Computed values

tetragonal BaInAlTe4 [P4/nbm] by PBEsol => unit cell volume (Z = 2) 503.9 Å³, volume per atom 35.99 Å³
orthorhombic Ti2Fe7 [Fmmm] by MACE-MPA-0 (machine-learned potential) => volume of the conventional unit cell 457.5 Å³, number of atoms in the cell 36
tetragonal Fe2Pd3Au [P4/mmm] by SevenNet-l3i5 (machine-learned potential) => unit cell volume (6 atoms) 89.86 Å³
orthorhombic InBr [Cmcm] by PBEsol => cell volume (8 atoms) 242.1 Å³
monoclinic GaNbO4 [P21/c] by SevenNet-l3i5 (machine-learned potential) => unit cell volume 124.1 Å³, number of atoms in the cell 12, volume per atom 10.35 Å³
ZnTe [R3c] by PBE => unit cell volume (hexagonal axes) 1292 Å³, number of atoms in the cell 36
rhombohedral C [R-3] by PW91 => volume of the unit cell (hexagonal axes) 136.1 Å³, number of atoms in the cell 24
monoclinic Cu2InAlO4 [C2/m] by PBE => cell volume V 196.0 Å³, number of atoms in the cell 16